Task: estimate the DFT-r2SCAN result for rhombohedral La₂Ag₁₅In₂ (space group R3̄m).
Answer: zz component of the In electric-field-gradient tensor in its principal axis system -10.6 ×10²¹ V/m², η_Q(In) 0.00, In quadrupolar coupling constant C_Q (absolute value) 198 MHz and maximum indium nuclear quadrupole resonance (NQR) frequency 33.1 MHz

Task: estimate the MACE-MPA-0 (machine-learned potential) result for Hg2AlBiO6 (space group R3) (on the lattice of Cd2AlBiO6).
Answer: lowest zone-center optical phonon frequency (negative if imaginary) 71.07 1/cm